Simulation summary

Formula; Symmetry; Case; Functional; Remark; Total energy with respect to the Fm-3m-ordered phase [meV/atom]
Pb2HfTiO6; P4/mmm; P4/mmm order with 33% unlike pairs; PBEsol+U; doubtful: it includes the strain energy of another functional's geometry; 12.67